First-principles data

Q: What does HSE12s give for Al4MgLi [F-43m, cubic]?
A: The conventional cell volume is 442.7 Å³ and the number of atoms in the cell is 24.

Task: estimate the HSE06 result for ordered Hg0.8Cd0.2Te0.2Se0.8 [I-4m2, tetragonal].
Answer: conventional cell volume (20 atoms) 610.2 Å³

Q: What does GGA-PBEsol give for Ag2TlAsS4 [I222]?
A: The conventional cell volume (Z = 2) is 362.0 Å³ and the volume per atom is 22.62 Å³.

Q: What does r²SCAN give for Sr2PdIn2 [C2/m]?
A: The conventional cell volume (Z = 4) is 595.4 Å³.

Task: estimate the PBE+D3(BJ) result for SbScSe2Te [R3m, rhombohedral].
Answer: conventional cell volume (hexagonal axes) 393.3 Å³ and number of atoms in the cell 15

Q: What does SevenNet-l3i5 (machine-learned potential) give for HgCaMg2Se4 [R3m, rhombohedral]?
A: The conventional cell volume (hexagonal axes, Z = 3) is 562.1 Å³ and the volume per atom is 23.42 Å³.

Task: estimate the HSE06 result for LiGe2S [P-3m1, trigonal].
Answer: conventional cell volume 165.9 Å³ and number of formula units Z 2

Task: estimate the HSE06 result for Co3Fe2Ge [P-3m1, trigonal].
Answer: conventional cell volume 70.55 Å³, number of formula units Z 1 and volume per atom 11.76 Å³